Calculated properties

crystal & symmetry & case & functional & remark & result & lab value \\
\hline
LiTaO3 & P-1 & holes & r2SCAN + spin-orbit coupling & - & S (900 K, doping 1e+18 cm⁻³) 832 μV K⁻¹; S (900 K, doping 1e+19 cm⁻³) 634 μV K⁻¹; S (900 K, doping 1e+20 cm⁻³) 436 μV K⁻¹; S (900 K, doping 1e+21 cm⁻³) 240 μV K⁻¹ & - \\
tetragonal Sr$_8$Rh$_3$RuO$_{16}$ & I$\bar{4}$ & - & r2SCAN & - & logarithmic derivative of the magnetic moment with respect to volume 0.04; incompressibility K 137 GPa & - \\
cubic K$_4$AgNp$_3$O$_{12}$ & Im$\bar{3}$m & - & r2SCAN & - & formation energy relative to the convex hull 5 meV/atom; E$_{coh}$ per atom 5.23 eV per atom; ρ 6.15 g/cm³; SOC-corrected formation energy -2.594 eV per atom & - \\
tetragonal Fe$_2$Rh$_4$ZnAl & P4/mmm & - & r2SCAN & - & logarithmic derivative of the magnetic moment with respect to volume 0.24; incompressibility K 216 GPa & - \\
tetragonal ScMn$_4$Ge$_6$ & I$\bar{4}$2m & - & r2SCAN & - & zz component of the Sc electric-field-gradient tensor in its principal axis system 3.69 ×10²¹ V/m²; asymmetry parameter of the electric field gradient at Sc 0.18; abs(C$_Q$) for Sc 19.6 MHz; highest ν$_{NQR}$(Sc) 4.19 MHz; zz component of the Mn electric-field-gradient tensor in its principal axis system -4.94 ×10²¹ V/m²; asymmetry parameter of the electric field gradient at Mn 0.52 & - \\
rhombohedral TlOH & R3m & - & optB86b-vdW & - & E$_{form}$ -0.79 eV per atom & TlOH (phase not stated): formation enthalpy = -239 kJ/mol (298 K) \\
monoclinic Bi$_2$Cu$_4$O$_5$ & C2 & - & HSE06 & - & calculated minimum direct band gap 1.67 eV & - \\
tetragonal NiRh$_5$Al$_4$ & P4/mmm & - & r2SCAN + spin-orbit coupling & - & spin-only magnetisation 0.16 T & - \\
tetragonal ZrNbO$_4$ & I$\bar{4}$m2 & - & PBEsol & - & DOS within ~0.2 eV of E$_F$ 0.762 states/eV per atom & - \\
1H-CaAlSi & P-6m2 & (10-10) surface, ending in half a plane of Ca over Al & r2SCAN & - & workfunction 3.39 eV & - \\
In2SnSiP4 & Fmm2 & - & r2SCAN & - & L* (CIELAB colour) 68; a* 2; CIELAB b* (+ yellow, − blue) -2; colour coordinate C* (CIELAB) 3 & - \\
trigonal Mg$_3$Mn$_2$HgTe$_6$ & P3m1 & - & HSE06 & not the ground state & min. optical phonon freq. at Γ (imag. as negative) 18.87 1/cm & - \\
monoclinic MnN$_2$Br$_2$ & C2/m & - & r2SCAN+rVV10 & - & atomic volume 24.2 Å³ per atom & - \\
Pt2AuSn4 & R-3m & +3% biaxial strain in the (0001) plane, other dimensions held & r2SCAN & - & mean NN distance 2.807 Å; smallest first-neighbour distance of tin 2.760 Å; longest Sn bond length in the first coordination shell 3.020 Å & - \\
monoclinic AgGaTeSe & Cc & antisite Ga on the Ag sublattice, at the defect's most favorable μ limit & r2SCAN+rVV10 with HSE06 band edges & further charges may be stable & formation energy at the VBM for charge state +2 0.03 eV; formation energy at the VBM for charge state +1 0.79 eV; formation energy at the VBM for charge state 0 1.47 eV & - \\
orthorhombic Y$_6$AgZn$_5$ & Cmmm & - & r2SCAN & - & average Bader volume of Y 17.5 Å3; average Bader volume of Ag 30.6 Å3; average Bader volume of Zn 27.7 Å3 & - \\
Mg2Pd6P & Immm & - & r2SCAN & - & bare intraband plasma frequency ħω_p 3.82 eV; minimum unscreened plasma energy over polarizations 3.54 eV; lowest plasmon frequency 16.52 eV; plasmonic FOM (−Re ε/Im ε) at 633 nm 0.54; fraction of incident sunlight absorbed by an opaque specimen 39 %; visible transmittance T$_{vis}$ at a film thickness of 10 nm 37 % & - \\
MgNi2In & P4/mmm & - & WC & - & DOS within ~0.2 eV of E$_F$ 0.595 states/eV per atom; average Fermi velocity 4.938 10⁵ m/s & - \\
tetragonal MgCu$_2$SiS$_4$ & I$\bar{4}$2m & (001) plane strained biaxially by +2.25%, remaining dimensions unchanged & mBEEF & - & strain energy E$_s$ 8.470 meV/atom; average in-plane stress (tensile positive) 4.006 GPa & - \\
triclinic C$_{12}$H$_8$Br$_2$CoN$_4$ & P$\bar{1}$ & - & r2SCAN+rVV10 & - & atomic volume 12.2 Å³ per atom & - \\
orthorhombic Nb$_2$P$_5$ & Pnma & - & r2SCAN & - & real dielectric function ε$_1$(633 nm) 16; ε$_2$ at 633 nm 15 & - \\
Na3Ba2CaP2Sb & Amm2 & - & r2SCAN & - & m$_e$* 0.41 m_e & - \\
B2 ZrRh & - & - & r2SCAN & - & σ$_{abs}$/V for a small spherical nanoparticle in water at λ = 400–700 nm 18 μm²/μm³; σ$_{abs}$/V for a small spherical nanoparticle in water at λ = 700–1350 nm 6.2 μm²/μm³ & - \\
Mg2Ga7 & P-31m & - & r2SCAN & - & real dielectric function ε$_1$(633 nm) -31; ε$_2$ at 633 nm 31 & - \\